Simulation summary

Q: What does DFT-r2SCAN give for Y2FeRuSi2 (P-4m2)?
A: The Y-4d N(E_F) per eV per Y atom is 0.58, the Fe-3d N(E_F) per eV per Fe atom is 0.53, the Ru-4d N(E_F) per eV per Ru atom is 0.46 and the Si-3p N(E_F) per eV per Si atom is 0.17.

Task: estimate the DFT-HSE06 result for MnPd2O6 (P-31m).
Answer: calculated smallest valence-to-conduction band separation at the same k-point 3.09 eV